Calculated properties

We ran r2SCAN+U shifted to the HSE06 gap on monoclinic Li₄ScCrO₆ (C2) and found that its theoretical onset–gap separation (E_onset − E_gap) is 0.00 eV, its photon energy at which the direct absorption coefficient reaches 10 μm⁻¹ is 2.33 eV, its direct-transition absorption coefficient α(589 nm) is 0.00 per μm and its ideal PCE at 0.5 μm absorber thickness (direct transitions only) is 17.3 %.
We ran r2SCAN+rVV10 shifted to the HSE06 gap on monoclinic PuSn₂F₈ (C2/m) and found that its theoretical onset–gap separation (E_onset − E_gap) is 0.15 eV, its photon energy at which the direct absorption coefficient reaches 10 μm⁻¹ is 2.89 eV, its direct-transition absorption coefficient α(589 nm) is 0.39 per μm and its ideal PCE at 0.5 μm absorber thickness (direct transitions only) is 18.4 %.